At the HSE06 level, Sn substituting for Si at the CoSi2(001)/Si(001) interface with a half monolayer of Co (sheet concentration of 1.69×10¹⁴ atoms/cm²) (remark: an idealized interface; the same calculation in r2SCAN failed its lab check) shows an electron barrier of 0.77 eV and a hole barrier of 0.39 eV.

According to HSE06, InScSe2 (R-3m, No. 166) has a theoretical least direct gap of 1.46 eV.

According to r²SCAN, Al3In2Sc2N7 (R3m, No. 160) has a mean electron mass of 0.60 m_e.

According to r²SCAN+rVV10, P-4m2 AlInP2(001) [zincblende (100)] on F-43m CuBr(100), fit 2 has a shortest distance across of 2.16 Å.

According to r²SCAN+rVV10, TiSi2(111) [Fddd] on a Sc2C(0001) substrate has a work of separation of 2.91 J/m², a shortest distance across of 2.62 Å and a contact potential of 0.36 eV.

According to r²SCAN + spin-orbit coupling, PdRhFe6 (Cmmm, No. 65) has an orbital moments (spins along a, Pd) of 0.049 μB.

According to r²SCAN, Ga4ZnIr (I4/mcm, No. 140) has an elastic constant (C11) of 160 GPa, an elastic constant (C12) of 66.5 GPa, an elastic constant (C13) of 72.0 GPa, an elastic constant (C33) of 242 GPa, an elastic constant (C44) of 8.4 GPa and an elastic constant (C66) of 36.3 GPa.

At the PBEsol level, chalcopyrite MnGeAs2 shows a lattice constant a of 5.734 Å.

At the r²SCAN+rVV10 level, MgGaAlTe2Se2 (P1) (at 300 K) shows a lattice thermal conductivity of 6.0 W/(m K), an isotopically pure lattice thermal conductivity of 6.2 W/(m K), a lattice thermal conductivity in 100 nm grains of 3.2 W/(m K), a lattice thermal diffusivity of 4.5 mm²/s, an isochoric heat capacity of 1.35 MJ/(m³ K) and a heat capacity weighted anharmonic linewidth percent of frequency of 0.86.

According to r²SCAN+rVV10, TaTi4C4 (I4/m, No. 87) has a shear modulus of 163 GPa and a Young's modulus of 396 GPa.

According to r²SCAN+rVV10, IrBa5Br5 (C2/m, No. 12) has a net moment of 0.00 μB/atom.

At the r²SCAN level, YTaFe4 (F-43m) shows a plasma frequency of 3.63 eV, a rms Fermi velocity of 3.60 ×10⁵ m/s, a resistivity times mean free path of 14.1 ×10⁻¹⁶ Ω m² and a spin polarisation of current of 23 %.

According to r²SCAN, GaFeY4 (P-1, No. 2) has a bulk modulus of 48 GPa.

According to r²SCAN, a (001) slab of melilite-type V2ZnNa2O7 (terminated by 2 Na, with 2 O beneath, from the bulk band edges) has a surface ionization energy of 5.69 eV.

According to r²SCAN+rVV10, the 119Sn Mössbauer spectrum of CaSn4Se6 (P1) has a mean isomer shift against CaSnO3 or SnO2 of 3.06 mm/s.

At the r²SCAN+rVV10 level, Ti6O(0001) on a Cu(111) substrate shows a work of separation of 4.15 J/m², a shortest distance across of 2.47 Å and a contact potential of -0.204 eV.

According to r²SCAN shifted to the HSE06 gap, KSbClF3 (Pbca, No. 61) has an onset of direct absorption at 1 per μm of 5.86 eV, a theoretical onset above band gap of 0.03 eV, an onset of direct absorption at 10 per μm of 5.88 eV, a direct absorption at 589 nm of 0.00 per μm and an efficiency of an ideal solar cell 0.5 μm thick by direct absorption of 0.0 %.

According to r²SCAN+rVV10, Cu2SnTe3(010) on a Cu3VS4(110) substrate (remark: this method failed a lab check: work of separation) has a work of separation of 0.685 J/m².

At the r²SCAN level, Ir2La2Si2C (C2/m, No. 12) shows an elastic constant (C44) of 93.5 GPa, an elastic constant (C55) of 37.2 GPa, an elastic constant (C66) of 57.4 GPa, an elastic constant (C15) of -11.6 GPa, an elastic constant (C25) of 3.8 GPa and an elastic constant (C35) of -31.4 GPa.

According to r²SCAN, Ru3Mo (P6_3/mmc, No. 194) has a unscreened plasma energy of free electrons of 6.08 eV, a least unscreened plasma energy over polarisations of 5.28 eV, a lowest plasmon of 10.97 eV, a sunlight absorbed by an opaque piece of 31 %, a daylight through a 10 nm film of 9 % and a width of hyperbolic range of 0.00 eV.

According to r²SCAN, chalcopyrite SnBeAs2 (I-42d, No. 122) has a strongest infrared line of 483 cm-1, a strongest infrared line's intensity of 343 km/mol, a total infrared intensity of 885 km/mol and a highest polar longitudinal frequency of 526 cm-1.

At the r²SCAN level, CaAu9Al2 (I41/amd) shows a nearest neighbours (Au–Al) of 2.66 Å, a nearest neighbours (Au–Au) of 2.73 Å and a nearest neighbours (Ca–Au) of 3.32 Å.

According to Boltzmann equation in the hybrid HSE06, ZnAl4As4S (R3m) (temperature: 300) has a mean lattice thermal conductivity in HSE06 at 300 K of 20.4 W/(m K), a lattice thermal conductivity in its worst direction at 300 K by the Boltzmann equation in HSE06 of 17.86 W/(m K), a ratio of the best direction's lattice thermal conductivity to the worst's at 300 K by the Boltzmann equation in HSE06 of 1.21, a mean width of the phonons, as a share of their frequency, at 300 K by the Boltzmann equation in HSE06 of 0.79 % and a share of the lattice thermal conductivity that is tunnelling between modes at 300 K by the Boltzmann equation in HSE06 of 0.52 %.

According to r²SCAN, PaSr2H8 (Immm, No. 71) has a volume of 11.6 Å³/atom.

At the r²SCAN level, In2Zr5Si2 (Cmce, No. 64) shows a nearest neighbours (Si–Si) of 2.45 Å, a nearest neighbours (Zr–Si) of 2.67 Å and a nearest neighbours (Zr–In) of 2.96 Å.

According to r²SCAN, La3ThPa2N6 (C2/m) has a width of hyperbolic range of 0.00 eV and a mean interband ε2 from 800 to 2500 nm of 26.

According to r²SCAN, Nb4MoSb4 (I4/m) has a mean Bader charge (Nb) of 0.81 e, a mean Bader charge (Mo) of -0.18 e and a mean Bader charge (Sb) of -0.76 e.

At the MS1 level, SbSeI (P6_3mc, No. 186) shows a mean electron mass of 5.86 m_e.

According to r²SCAN, Li_i in Zn7Mg6 (R-3m, No. 166) (remark: with one Zn atom pushed out of its site, with the framework broken) has a binding energy of one added Li atom of -0.99 eV.

At the r²SCAN level, Hf6PtBi (Pm-3) shows a nearest neighbours (Hf–Hf) of 2.66 Å, a nearest neighbours (Hf–Pt) of 3.06 Å and a nearest neighbours (Hf–Bi) of 3.10 Å.

According to r²SCAN+rVV10, P-3m1 Sb2Te(0001) on C2/m AlNbO4(001) has a shortest distance across of 3.43 Å and an interface dipole of 0.01 eV.

At the r²SCAN level, a (001) slab of Cr3Cs2Te6 (C2/m, No. 12) shows a surface energy of 0.21 J/m2.